First-principles data

r²SCAN gives Ti2S3 (dititanium trisulfide) (C2/m, no. 12) a Drude plasma energy ħΩ_p of 2.62 eV, an rms band velocity at the Fermi level of 3.08 ×10⁵ m/s, a ρ0λ product of 23.6 ×10⁻¹⁶ Ω m², a min. plasma freq. of 2.34 eV, a maximum plasma frequency of 2.84 eV and a ρ × λ (best axis) of 20.4 ×10⁻¹⁶ Ω m².
r²SCAN gives Ni2InSn (Pmm2, no. 25) a Drude plasma energy ħΩ_p of 4.46 eV, an rms band velocity at the Fermi level of 4.84 ×10⁵ m/s, a ρ0λ product of 13.8 ×10⁻¹⁶ Ω m², a min. plasma freq. of 3.09 eV, a maximum plasma frequency of 6.33 eV and a ρ × λ (best axis) of 7.91 ×10⁻¹⁶ Ω m².